Computed values

formula, symmetry, theory, remark, K_0 [GPa], observed
GST (Ge2Sb2Te5), Cm, r²SCAN+rVV10, -, 32, "Ge2Sb2Te5 (fcc (metastable)): bulk modulus = 39 GPa (298 K, second-order Birch-Murnaghan fit, K' fixed at 4, high-pressure X-ray diffraction)"
V2MoO8, C2/m, DFT-r2SCAN, "In frozen waves, with the same functional and other k-points, the mode nearest to the one at 323i cm⁻¹ lies at 301i, so that frequency is doubtful", 168, -
AlPO4, P6222, DFT-r2SCAN, -, 124, "AlPO4 (berlinite, P3121): bulk modulus = 36 GPa (single crystal, isothermal, pressure derivative assumed 4, static compression)"
CsSn2Cl5, I4/mcm, r²SCAN+rVV10, -, 15, -